Computed values

We ran PBEsol on Ta5W11 (Pm) and found that its compression modulus is 287 GPa.
When gadolinium orthoaluminate perovskite (Pnma, No. 62) is calculated with HSE06, on the structure from r2SCAN+U, of the electrons alone, at long wavelengths, the birefringence Δn is 0.029.
When SrAgAu2Zn (I-4m2) is calculated with r2SCAN, the Ag–Au nearest-neighbor distance is 2.72 angstrom, the Au–Zn nearest-neighbor distance is 2.72 angstrom and the Sr–Au nearest-neighbor distance is 3.30 angstrom.
We ran r2SCAN+rVV10 on Ru9Zn6GeSb8 (Fm-3m) and found that its magnetic moment per atom is 0.00 μB per atom.
We ran r2SCAN+rVV10 on CsTlInH (Imm2, No. 44) and found that its enthalpy of formation is -0.16 eV/atom.
When conduction electrons in LiBaZr2F11 (I4/m, No. 87) is calculated with HSE06 with spin–orbit coupling (remark: The electrons are so heavy that they may hop rather than move in bands, which the calculation assumes), the Seebeck coefficient (1e+18 cm⁻³ doping, 300 K) is -804 uV/K, the Seebeck coefficient (1e+19 cm⁻³ doping, 300 K) is -606 uV/K, the Seebeck coefficient (1e+20 cm⁻³ doping, 300 K) is -407 uV/K and the Seebeck coefficient (1e+21 cm⁻³ doping, 300 K) is -201 uV/K.
We ran r2SCAN with spin–orbit coupling on conduction electrons in sodium orthothiostannate (P-421c, No. 114) and found that its (S²σ/τ)_max at room temperature is 2.4 ×10¹⁰ W/(m K² s), its (S²σ/τ)_max at T = 600 K is 6.2 ×10¹⁰ W/(m K² s) and its (S²σ/τ)_max at T = 900 K is 10 ×10¹⁰ W/(m K² s).
We ran r2SCAN on Y4GeSiC (Cmcm, No. 63) and found that its partial DOS of Y 4d states at E_F per eV and Y atom is 0.081, its partial DOS of Ge 4s states at E_F per eV and Ge atom is 0.002, its partial DOS of Ge 4p states at E_F per eV and Ge atom is 0.059, its partial DOS of Si 3p states at E_F per eV and Si atom is 0.058 and its partial DOS of C 2p states at E_F per eV and C atom is 0.037.
We ran r2SCAN on Bi5Ir2O12 (C2/m, No. 12) and found that its magnetic moment per atom is 0.00 μB per atom.
When Ca2NiCu (Amm2) is calculated with r2SCAN, the product of resistivity and electron mean free path along the least favourable axis is 36.4 ×10⁻¹⁶ Ω m².
When a (101) slab of yttrium thiophosphate (I41/acd, No. 142) (slab: large) is calculated with learned potential, on a structure that it relaxed and DFT didn't, the E_ads of CO (MLIP energy and geometry, no DFT relaxation) is -0.55 eV.
When the AlPb–a-ZrO2 interface is calculated with r2SCAN (remark: a learned potential made the glass; this method failed a lab check: effective work function on HfO₂), the effective workfunction Φ_eff is 3.739 eV.
When KBa3NbO6 (R-3c, No. 167) is calculated with r2SCAN shifted to the HSE06 gap, the RI at 589 nm (polarization ⊥ c) is 2.03 and the index of refraction along c at a wavelength of 589 nm is 2.00.
When C14H16N2OS (P21, No. 4) is calculated with r2SCAN+rVV10, the N 2p orbital occupancy per atom is 3.3, the nitrogen 2p band centre (filled states only, valence band top at zero) is -3.73 eV, the S 3p orbital occupancy per atom is 3.8 and the sulfur 3p band centre (filled states only, valence band top at zero) is -3.40 eV.
When conduction electrons in Dy(OH)2Cl (P21/m, No. 11) is calculated with HSE06, the (S²σ/τ)_max at room temperature is 4.1 ×10¹⁰ W/(m K² s), the (S²σ/τ)_max at T = 600 K is 12 ×10¹⁰ W/(m K² s) and the (S²σ/τ)_max at T = 900 K is 22 ×10¹⁰ W/(m K² s).
We ran SevenNet-0 (machine-learned potential) on BaCdTiSe4 (P4/nbm, No. 125) and found that its enthalpy of formation is -1.28 eV/atom.